monoclinic K<sub>2</sub>CoF<sub>2</sub>Br<sub>2</sub> [C2/m]
functional: TASK
largest spin moment on one atom: 2.719 μB

rhombohedral Na<sub>4</sub>Mn<sub>3</sub>TiSe<sub>8</sub> [R-3m]
functional: r2SCAN
magnetic moment: 0.81 μB/atom